La2Yb2Te5 (space group #63); r²SCAN+rVV10; unit cell volume (36 atoms): 1230 Å³
FeGa2TeO8 (space group #65); r²SCAN+U; volume of the conventional unit cell: 247.4 Å³; number of atoms in the cell: 24
WO2 (space group C2/c); r²SCAN+D3(BJ); volume of the unit cell: 133.3 Å³; number of formula units Z: 4
CaPd2I6 (space group #12); r²SCAN+rVV10; volume of the unit cell: 638.5 Å³; number of atoms in the cell: 18
TiPdP (space group #189); r2SCAN meta-GGA; unit-cell volume: 129.6 Å³; number of atoms in the cell: 9
Fe4Pd3Ni (space group I4/mmm); GGA-PBEsol; unit-cell volume: 202.1 Å³; number of formula units Z: 2
CrIrSi2 (space group P21); r2SCAN meta-GGA; cell volume: 102.1 Å³; number of atoms in the cell: 8
NbVO5 (space group Cm); PET-OMat-S+D3(BJ) (machine-learned potential); cell volume V: 189.4 Å³; number of atoms in the cell: 14; volume per atom: 13.53 Å³
SrSc2Se4 (space group #62); r²SCAN+rVV10; volume of the unit cell (28 atoms): 694.7 Å³
Li2HgSiS3Se (space group #8); PBEsol+D3; unit-cell volume (16 atoms): 327.6 Å³
MoSi2-type Au2Al (space group #139); r2SCAN meta-GGA; volume of the conventional unit cell (6 atoms): 98.33 Å³; volume per atom: 16.39 Å³
Sc2IrNi2Pt (space group #15); r2SCAN meta-GGA; conventional cell volume: 363.3 Å³; number of atoms in the cell: 24; volume per atom: 15.14 Å³
ZrNb3Si4 (space group #25); PET-OMat-S (machine-learned potential); conventional cell volume (8 atoms): 133.2 Å³; volume per atom: 16.65 Å³
YAlO3 (space group Pnma); r2SCAN meta-GGA; unit cell volume: 203.6 Å³; number of formula units Z: 4
MgZr (space group #221); r2SCAN meta-GGA; cell volume V (2 atoms): 43.60 Å³; volume per atom: 21.80 Å³
NiCo2CuAl4 (space group R-3m); MACE-MPA-0 (machine-learned potential); unit cell volume (hexagonal axes): 287.3 Å³; number of formula units Z: 3